Computed values

At the PET-OMat-S (machine-learned potential) level, monoclinic Ir4Ni2Pd2Ge3Si5 (Pm, monoclinic) shows a conventional cell volume of 234.4 Å³ and a number of formula units Z of 1.
At the r²SCAN level, tetragonal TiAuGa2 (P4/mmm, tetragonal) shows a conventional cell volume of 63.59 Å³ and a number of atoms in the cell of 4.
At the PBE level, hexagonal BaCeN2 (P63/mmc, hexagonal) shows a conventional cell volume of 149.0 Å³ and a number of atoms in the cell of 8.
According to HSE12s, Mo2GaC (R-3m) has a conventional cell volume (hexagonal axes, Z = 3) of 159.2 Å³ and a volume per atom of 13.26 Å³.
At the r²SCAN level, orthorhombic LiO2Cl (Cmcm, orthorhombic) shows a conventional cell volume of 221.3 Å³ and a number of formula units Z of 4.
At the vdW-DF-cx level, tetragonal Ba2Ag3Se2Te2 (I4/mmm, tetragonal) shows a conventional cell volume (18 atoms) of 521.4 Å³.
According to r2SCAN+rVV10, monoclinic SrCa5Bi6 (P2/m, monoclinic) has a conventional cell volume of 373.2 Å³ and a number of formula units Z of 1.
According to HSEsol, monoclinic Cs2LiNbSe4 (C2, monoclinic) has a conventional cell volume of 549.8 Å³, a number of atoms in the cell of 16 and a volume per atom of 34.36 Å³.